According to PBEsol+DMFT, Ni2PtAl5 (I4/mmm) (lattice fixed to that of Fe5PtNi2) has an electronic heat capacity coefficient γ of 3.344 mJ/(mol K²).
According to PBEsol+DMFT, VRe2Se5Te (Cm) has an electronic heat capacity coefficient γ of 13.329 mJ/(mol K²).
At the PBEsol+DMFT level, PtCoRuV (Pmmm) shows an electronic heat capacity coefficient γ of 7.580 mJ/(mol K²).
At the PBEsol+DMFT level, ε-TiO (biaxially strained by -1.6% in the (10-10) plane) shows an electronic heat capacity coefficient γ of 0.542 mJ/(mol K²).
According to PBEsol+DMFT, Ta5VPt2 (P-4m2) has an electronic heat capacity coefficient γ of 34.760 mJ/(mol K²).
At the PBEsol+DMFT level, rhombohedral CuLaO3 shows an electronic heat capacity coefficient γ of 3.680 mJ/(mol K²).
According to PBEsol+DMFT, Ta2Cr2C3 (C2/m) has an electronic heat capacity coefficient γ of 9.695 mJ/(mol K²).
At the PBEsol+DMFT level, MgNi2O4 (Cmcm) (on the lattice of MgTi2O4) shows an electronic heat capacity coefficient γ of 51.471 mJ/(mol K²).
According to PBEsol+DMFT, MoWBC2 (Imm2) (1 + 1 superlattice) has an electronic heat capacity coefficient γ of 5.665 mJ/(mol K²).
According to PBEsol+DMFT, NbHf2VC4 (Pmmm) has an electronic heat capacity coefficient γ of 9.240 mJ/(mol K²).
At the PBEsol+DMFT level, a (11-20) slab of ZnCuOS (P3m1) (10.0-Å-thick slab) (remark: doubtful: the k-mesh, or the interpolation on it, may be too coarse) shows an electronic heat capacity coefficient γ of 4.552 mJ/(mol K²).
At the PBEsol+DMFT level, a film with its surfaces parallel to the (110) planes of VTi3 (roughly 11 Å in thickness, outermost Ti sites occupied by Zr) shows an electronic heat capacity coefficient γ of 17.920 mJ/(mol K²).
According to PBEsol+DMFT, Ni2AuZn (I4/mmm) has an electronic heat capacity coefficient γ of 11.840 mJ/(mol K²).
At the PBEsol+DMFT level, La4NiPdN4 (Cmmm) shows an electronic heat capacity coefficient γ of 0.70 mJ/(mol K²).
According to PBEsol+DMFT, Cu5NiRh4 (P3m1) (biaxially strained by -1% in the (0001) plane) has an electronic heat capacity coefficient γ of 44.05 mJ/(mol K²).
According to PBEsol+DMFT, SrNi2Si2 (I4/mmm) (-3.6% biaxial strain in the (001) plane) has an electronic heat capacity coefficient γ of 7.490 mJ/(mol K²).
According to PBEsol+DMFT, a 2D form of GaNi5Se2 (I4/mmm) (1L) has an electronic heat capacity coefficient γ of 12.080 mJ/(mol K²).
According to PBEsol+DMFT, Au4Nb (I4/mmm) has an electronic heat capacity coefficient γ of 6.435 mJ/(mol K²).
At the PBEsol+DMFT level, IrFeTi2 (P4/mmm) shows an electronic heat capacity coefficient γ of 17.340 mJ/(mol K²).
According to PBEsol+DMFT, V3WC2N2 (P-6m2) (lattice fixed to that of CrV3C2N2) has an electronic heat capacity coefficient γ of 15.816 mJ/(mol K²).
According to PBEsol+DMFT, NiYS3 (Pnma) (biaxially strained by -2% in the (001) plane) has an electronic heat capacity coefficient γ of 6.210 mJ/(mol K²).
At the PBEsol+DMFT level, Ru2CoNi (Pmmm) shows an electronic heat capacity coefficient γ of 24.552 mJ/(mol K²).
According to PBEsol+DMFT, Co4CuSe8 (F-43m) (-1% biaxial strain in the (111) plane) has an electronic heat capacity coefficient γ of 23.09 mJ/(mol K²).
According to PBEsol+DMFT, LaFeGe3 (I4mm) has an electronic heat capacity coefficient γ of 6.815 mJ/(mol K²).